Computed values

formula & space group & system & theory & remark & result & experiment \\
\hline
L12 Al$_{3}$Sc & Pm$\bar{3}$m, No. 221 & - & MS2 & - & B$_{0}$ 92 GPa & bulk modulus = 99 GPa (L1_2, 298 K) \\
YLa$_{2}$P$_{2}$ & P4/mbm, No. 127 & - & r2SCAN+rVV10 & - & ρλ along the worst axis 25.7 ×10⁻¹⁶ Ω m²; spin polarization of the current 8 % & - \\
PbIn2Br4 & C2/m & - & HSE06 hybrid DFT & - & theoretical minimum direct energy gap 1.36 eV; theoretical E$_{g}$^SOC 1.17 eV; theoretical SOC-corrected minimum direct gap 1.17 eV & - \\
VSc$_{8}$N$_{6}$ & R$\bar{3}$, No. 148 & - & r2SCAN+rVV10 & - & formation energy per atom -1.70 eV per atom & - \\
HfOS & P2$_{1}$3, No. 198 & -1.5% uniaxial strain along [001] & TPSS & - & theoretical E$_{gap}$ 2.85 eV & - \\
C2H6N10O2 & P-1 & - & HLE16 & doubtful & hole conductivity effective mass (directional harmonic mean) 7.419 m0 & - \\
CuBa$_{2}$S$_{3}$ & Immm, No. 71 & - & the RPA on formation and cohesion (on r2SCAN's orbitals) & - & RPA cohesive energy 4.17 eV per atom; RPA-calculated E$_{form}$ -1.66 eV per atom & - \\
post-perovskite RuCaO$_{3}$ & - & at 300 K & r2SCAN meta-GGA & - & phononic part of the thermal conductivity 17 W m-1 K-1; κ$_{L}$ (isotopically pure) 17 W m-1 K-1; lattice thermal conductivity at a crystallite size of 100 nm 11 W m-1 K-1; lattice heat diffusivity 5.8 mm²/s; C$_{V}$ per unit volume 2.88 MJ/(m³ K); heat-capacity-weighted relative anharmonic linewidth (% of phonon frequency) 0.96 & - \\